According to G0W0 from r²SCAN, O3TiV (space group R3c, No. 161) (start: r²SCAN) has a splitting between majority- and minority-spin conduction band minima in r²SCAN-based G0W0 of 0.00 eV and an energy separation between the spin-up and spin-down valence band maxima in single-shot GW starting from r2SCAN of 0.00 eV.